Computed values

CsCu2S2 in I4/mmm by r2SCAN+rVV10 -> unit cell volume (10 atoms) 210.4 Å³
CZTSe in I-42m by PBEsol+U -> cell volume V (Z = 2) 361.0 Å³
rock-salt scandium monosulfide by MACE-MPA-0 (machine-learned potential) -> cell volume V (8 atoms) 140.9 Å³, volume per atom 17.61 Å³
V2GaB in P63/mmc by LDA -> unit cell volume 94.86 Å³, number of formula units Z 2, volume per atom 11.86 Å³
Nb in Im-3m by PBE -> conventional cell volume 36.32 Å³, number of atoms in the cell 2
RbCu2TaTe4 in Ama2 by r2SCAN -> unit cell volume (Z = 4) 1024 Å³
Ba3HfTi2O9 in Cm by MACE-MPA-0 (machine-learned potential) -> cell volume V 415.6 Å³, number of formula units Z 2
ScAgAu in I4mm by PBEsol -> unit-cell volume 107.3 Å³, number of atoms in the cell 6
Pb2BO3Br in P321 by MACE-MPA-0 (machine-learned potential) -> cell volume 147.8 Å³, number of atoms in the cell 7
Rh3NiGa2 in P-3m1 by PBEsol -> cell volume V (6 atoms) 77.75 Å³
TiP-type hafnium phosphide in P63/mmc by PBEsol -> unit-cell volume (Z = 4) 140.1 Å³
MgTaRuIr in F-43m by r2SCAN -> unit cell volume 242.2 Å³, number of formula units Z 4
FeCoSi2 in P21 by r2SCAN -> unit cell volume 85.60 Å³, number of formula units Z 2
tetragonal barium peroxide in I4/mmm by r2SCAN -> volume of the unit cell 99.52 Å³, number of atoms in the cell 6
Sc2NiB2 in P-6m2 by r2SCAN -> unit cell volume 63.20 Å³, number of formula units Z 1, volume per atom 12.64 Å³
YGaN2 in P-4m2 by LDA -> volume of the unit cell 56.62 Å³, number of atoms in the cell 4